{"compound": "Sr6Lu2Al4O15", "space_group": "C2", "method": "r2SCAN", "density of states effective mass for electrons [m0]": 0.43, "300 K effective density of conduction-band states N_C [cm^-3]": 7.1e+18, "energy separation between the two lowest conduction bands [eV]": 1.31, "effective mass of holes [m0]": 9.3, "m_dh* [m0]": 11, "N_v at 300 K [cm^-3]": 9.5e+20}
{"compound": "CH5B9Br5Cs", "space_group": "P4/nmm", "method": "r2SCAN+rVV10", "density of states effective mass for electrons [m0]": 1.3, "300 K effective density of conduction-band states N_C [cm^-3]": 3.6e+19, "energy separation between the two lowest conduction bands [eV]": 0.61, "effective mass of holes [m0]": 1.7, "m_dh* [m0]": 3.5, "N_v at 300 K [cm^-3]": 1.6e+20}